First-principles data

According to r2SCAN+rVV10, monoclinic Ba$_{6}$BiP$_{2}$I$_{3}$ [C2/m, No. 12] has a shortest Ba–P bond length of 3.19 Å, a shortest Ba–Bi bond length of 3.39 Å and a shortest Ba–I bond length of 3.60 Å.
At the r2SCAN+rVV10 level, cubic ZrRu(100)/monoclinic TiS$_{3}$(001) (remark: this method failed a lab check: work of separation) shows a work of separation per unit area of 4.77 J/m2.